First-principles data

Cs2TiF6 (P-3m1) by r2SCAN+rVV10 -> magnetic moment per atom 0.0 μ_B/atom
LiCuZrS3 (Cmc21) by r2SCAN+rVV10 -> magnetic moment per atom 0.0 μ_B/atom
LiScC (P4/nmm) by r2SCAN -> magnetic moment per atom 0.0 μ_B/atom
CoRhAl2 (Fm-3m) by PBEsol -> magnetic moment per atom 0.0 μ_B/atom
Ba2Bi3 (Fmmm) by PBE -> magnetic moment per atom 0.0 μ_B/atom
In2Nb4O11 (R-3c) by r2SCAN -> magnetic moment per atom 0.0 μ_B/atom
SrEu(SO3)2 (Pm) by r2SCAN (remark: the magnetic order is undecided) -> magnetic moment per atom 0.7 μ_B/atom
PbSb2F12 (P-3) by r2SCAN -> magnetic moment per atom 0.0 μ_B/atom
Cu3PdO4 (P42/m) by r2SCAN (remark: the magnetic order is undecided) -> magnetic moment per atom 0.0 μ_B/atom
FrLaO2 (P63/mmc) by HSE06 -> magnetic moment per atom 0.0 μ_B/atom
Li2YBO4 (I-42m) by r2SCAN -> magnetic moment per atom 0.0 μ_B/atom
stannite Cu2HgGeTe4 (I-42m) by HSE06 -> magnetic moment per atom 0.0 μ_B/atom
Zr2CH (P3m1) by PBE -> magnetic moment per atom 0.1 μ_B/atom
Sr(N3)2 (Fddd) by r2SCAN -> magnetic moment per atom 0.0 μ_B/atom
Cs2ThO3 (cesium thorate) (Immm) by r2SCAN+rVV10 -> magnetic moment per atom 0.0 μ_B/atom
KNa2Li2Bi4 (I4mm) by r2SCAN+rVV10 -> magnetic moment per atom 0.0 μ_B/atom
Hf2AuC (P63/mmc) by r2SCAN -> magnetic moment per atom 0.0 μ_B/atom
Li2Be2SiAs (P4mm) by r2SCAN+rVV10 -> magnetic moment per atom 0.0 μ_B/atom
CsGaOBr2 (Pbcm) by r2SCAN -> magnetic moment per atom 0.0 μ_B/atom
ZnInAlSe4 (I-4) by r2SCAN+rVV10 -> magnetic moment per atom 0.0 μ_B/atom
MnNiGaSb (P3m1) by r2SCAN+rVV10 -> magnetic moment per atom 0.0 μ_B/atom
Ir4Hg2B3 (Amm2) by r2SCAN+rVV10 -> magnetic moment per atom 0.0 μ_B/atom
Sc6BeZnN2 (Fm-3m) by r2SCAN -> magnetic moment per atom 0.0 μ_B/atom
K2O (potassium oxide) (I4/m) by HSE06 -> magnetic moment per atom 0.0 μ_B/atom
antiperovskite Mn3RhN by r2SCAN -> magnetic moment per atom 0.0 μ_B/atom
Cs2SrSn4 (R3m) by PBE -> magnetic moment per atom 0.0 μ_B/atom
Sm(OH)F2·H2O (Cm) by vdW-DF-cx (remark: 4f moments left out) -> magnetic moment per atom 0.0 μ_B/atom
MnPdSi (P-62m) by r2SCAN -> magnetic moment per atom 0.0 μ_B/atom
NaBiCu2O4 (P4/nmm) by r2SCAN -> magnetic moment per atom 0.0 μ_B/atom
B1 thallium chloride by r2SCAN+rVV10 -> magnetic moment per atom 0.0 μ_B/atom
CLYC (CLYC) by r2SCAN -> magnetic moment per atom 0.0 μ_B/atom
3R-indium monoselenide by optB86b-vdW -> magnetic moment per atom 0.0 μ_B/atom